{"formula": "tetragonal SnVO4", "sg": "I41md, #109", "xc": "HSEsol", "conventional cell volume [Å³]": 255.0, "number of atoms in the cell": 24}
{"formula": "tetragonal RhZrHf4", "sg": "P4/mmm, #123", "xc": "GGA-PBEsol", "conventional cell volume [Å³]": 120.0, "number of formula units Z": 1}